Simulation summary

At the Boltzmann equation in r2SCAN+U level, Ni₃WO₆ (R3̄, #148) (temperature: 300) shows a mean width of the phonons, as a share of their frequency, at 300 K by the Boltzmann equation in r2SCAN+U of 11.41 %.